Computed values

At the optPBE-vdW level, Se replacing O (next to 1 Ni and 2 W) in monoclinic nickel tungsten oxide (space group #13) (1/16 substitution) (remark: not the ground state) shows a net spin moment of the cell of 8 μB and a largest spin moment on one atom of 1.559 μB. At the DFT (LDA) level, Sb substituting for Sn in SrSnS3 (space group R-3) (1 in 6) (remark: doubtful: the moment doesn't fit the electron count, so bands are partly filled on this k-mesh) shows a net spin moment of the cell of 0.793 μB and a largest spin moment on one atom of 0.106 μB. According to DFT-r2SCAN, S replacing O (site 1 of 2) in rhombohedral Sc2CoSnO6 (space group #146) (1/24 substitution) has a net spin moment of the cell of 12 μB and a largest spin moment on one atom of 2.637 μB. According to DFT-PBEsol, neutral interstitial Ga in orthorhombic GaBP2 (space group #26) (32 atoms/cell) (remark: doubtful) has a net spin moment of the cell of 0.171 μB and a largest spin moment on one atom of 0.016 μB. According to DFT-r2SCAN, As replacing Te in trigonal Pb2CdSeTe2 (space group #164) (1/8 substitution) (remark: doubtful: the moment doesn't fit the electron count, so bands are partly filled on this k-mesh) has a net spin moment of the cell of 0.889 μB and a largest spin moment on one atom of 0.153 μB. At the DFT-r2SCAN level, Pd replacing Mg in cubic magnesium methanide (space group #225) (Pd doping level: 3.85%) shows a net spin moment of the cell of 2 μB and a largest spin moment on one atom of 0.388 μB. At the DFT (LDA) level, a neutral F vacancy (site 1 of 2) in monoclinic Cs5F4Cl (space group #12) (30 atoms/cell) (remark: doubtful: the moment doesn't fit the electron count, so bands are partly filled on this k-mesh) shows a net spin moment of the cell of 0.750 μB and a largest spin moment on one atom of 0.310 μB. According to DFT-r2SCAN, N replacing O in a sheet of H2P2ZrO6 (1/18 substitution) has a net spin moment of the cell of 1 μB and a largest spin moment on one atom of 0.555 μB.